Calculated properties

AlAgP₂Se₆ (space group C2, #5) / r2SCAN + SOC / undoped Seebeck coefficient (900 K) -458 μV/K
Al₂MgSe₄ (space group R3̄m, #166) / r2SCAN + SOC / undoped Seebeck coefficient (900 K) -794 μV/K
alpha-yttrium sulfide fluoride / r2SCAN + SOC / undoped Seebeck coefficient (900 K) -521 μV/K
Ga₂ZnSiAs₄ (space group I4̄2m, #121) / r2SCAN + SOC / undoped Seebeck coefficient (600 K) -507 μV/K / undoped Seebeck coefficient (900 K) -327 μV/K